Calculated properties

formula  space group  system  theory  remark  result
Ge1 Pt1 V1  P2$_{1}$/m, monoclinic  -  HSE06  without LO-TO splitting  highest Γ-point phonon frequency 331 cm⁻¹
F6 Mo1 Sr1  C2/m, monoclinic  -  r²SCAN+U  -  crystal density 3.04 g cm⁻³
K$_{3}$B$_{3}$O$_{4}$(OH)$_{4}$·2H$_{2}$O  Cmc2$_{1}$, orthorhombic  -  r²SCAN  -  Froehlich coupling parameter of the electron polaron 3.97; stabilisation energy of the electron polaron 209 meV; polaron-renormalized electron effective mass 1.5 m0; Fröhlich polaron coupling constant for holes 19.5; effective LO phonon energy ħω_LO 50 meV
Al5 La1 Y4  P4/mmm, tetragonal  -  r²SCAN  -  unscreened free-carrier plasma energy ħω_p 3.21 eV; minimum unscreened ħω_p over polarizations 2.49 eV; lowest-energy plasmon 13.19 eV; plasmonic quality factor −ε$_{1}$/ε$_{2}$ at 633 nm 0.11; solar absorptance α$_{s}$ (opaque) 41 %; visible transmittance T$_{vis}$ at a film thickness of 10 nm 17 %
Ba3In2P4  C2/c  In on Ba's site, site 4e at 0 0.1 0.25  r²SCAN+rVV10 with HSE06 band edges  further charges may be stable  free-to-bound emission linewidth at 300 K (electron capture in charge state 0) 0.31 eV
Au1 Rh2 Zr3  P4/mmm, tetragonal  -  r²SCAN  -  real part ε$_{1}$ of the complex permittivity for 633 nm light -8.0; absorptive part ε$_{2}$ of the complex permittivity for 633 nm light 9.8
a-Sn$_{0.7}$La$_{0.3}$O$_{1.85}$/InAs  -  -  r²SCAN with hybrid band edges  a learned potential made the glass; this method failed its lab check  conduction band offset E$_{c}$(Sn$_{0.7}$La$_{0.3}$O$_{1.85}$) − E$_{c}$(InAs) 0.763 eV; valence band offset E$_{v}$(InAs) − E$_{v}$(Sn$_{0.7}$La$_{0.3}$O$_{1.85}$) 2.848 eV
(1 1 $\bar{1}$) arsenopyrite-type FeAsTe surface  -  -  r²SCAN  -  workfunction 4.84 eV
Na2 P1 Se4 Tl1  I$\bar{4}$2m, tetragonal  under 4 GPa  AM05  -  V/N 24.7 Å³/atom
Cu1 Mg1 Ti1 Zn1  F$\bar{4}$3m, cubic  under 15 GPa  r²SCAN  -  theoretical energy band gap 0.00 eV
PdCuZn2  Fm-3m  -  r²SCAN  -  ε$_{2}$^inter(0.5 eV) 8.6; ε$_{2}$^inter(0.75 eV) 2.8; ε$_{2}$^inter(1 eV) 1.6; ε$_{2}$^inter(1.25 eV) 0.95; ε$_{2}$^inter(1.5 eV) 0.60; ε$_{2}$^inter(2 eV) 0.49
monoclinic calcium gallate  -  point defect Li$_\text{Ca}$, 4e Wyckoff site, (x, y, z) = (0.46, 0.24, 0.15)  r²SCAN with HSE06 band edges  -  no. of unpaired e⁻ (charge +3) 0.00; no. of unpaired e⁻ (charge +2) 1; no. of unpaired e⁻ (charge +1) 0.00; no. of unpaired e⁻ (charge 0) 1; no. of unpaired e⁻ (charge -1) 0.00
Pmmn Cu3Al(100) on P-3m1 TiS2(0001)  -  -  r²SCAN+rVV10  this method failed a lab check: work of separation  work of separation (WoS) 1.12 J m⁻²
Al1 Ir2 Ti1  I4/mmm, tetragonal  -  LDA  -  lowest q = 0 optical phonon frequency ν$_{opt}$ (minus sign if imaginary) 131.1 cm⁻¹
tricalcium tungstate  R$\bar{3}$, rhombohedral  T/K = 600  r²SCAN  -  cutoff frequency for 50% of the phonon heat transport 59 cm⁻¹; cutoff frequency for 90% of the phonon heat transport 171 cm⁻¹
Fe4 Ga8 La1  I4/mmm, tetragonal  -  r²SCAN with spin–orbit coupling  -  m$_{orb}$(Fe) for M ∥ c 0.067 μB; m$_{orb}$(Fe) for M ∥ b 0.055 μB
B24 La1 Y3  Cmmm, orthorhombic  -  r²SCAN  -  occupation n_5d per La atom 1.6; occupied La 5d band centre relative to E$_{F}$ -5.27 eV; occupation n_4f per La atom 0.3; occupied La 4f band centre relative to E$_{F}$ -2.60 eV; occupation n_4d per Y atom 1.6; occupied Y 4d band centre relative to E$_{F}$ -4.44 eV
Br1 H1 Rb2 S1  P2$_{1}$/m, monoclinic  -  r²SCAN+rVV10  -  B$_{0}$ 15 GPa
film of crystalline Ti$_{3}$VN$_{4}$ on a-HfO$_{2}$, with 4.5 O/nm² at the interface  -  -  r²SCAN  a learned potential made the glass; this method failed its lab check  eWF 5.128 eV
Hf2 Ni1 O5  P$\bar{1}$, triclinic  -  r²SCAN+U  -  maximum atomic magnetic moment μ$_{max}$ 1.71 μB; J$_{s}$ 0.00 T; energy change from FM to the most stable non-FM ordering -2 meV per magnetic atom
Li1 Mn5 Te6  P$\bar{3}$1m, trigonal  -  r²SCAN  -  B$_{0}$ 49 GPa
Ag2 Ge1 Hg1 S2 Te2  C2, monoclinic  point defect H$_\text{i}$  r²SCAN+rVV10 with HSE06 band edges  -  (+/0) CTL above the VBM 0.85 eV; (+/0) CTL below the CBM 0.01 eV
Ga1 Rh6 V3  P2$_{1}$/m, monoclinic  -  r²SCAN  -  occupation n_4p per Ga atom 2.3; occupied Ga 4p band centre relative to E$_{F}$ -4.11 eV
La2Au5Al8Si2  Cmmm  (001) surface, ending in La2Au2Al4 over Au3Al4Si2  r²SCAN  -  workfunction 3.71 eV